formula; symmetry; theory; magnetic moment per atom [μ_B/atom]
Al4Mg3O9; P-1; HSE06; 0.0
GdYAl6; P-6m2; r2SCAN; 0.0
MgNa4Si2Se6; C2; r2SCAN; 0.0
FeNiHTeO6; P1; r2SCAN+U; 0.3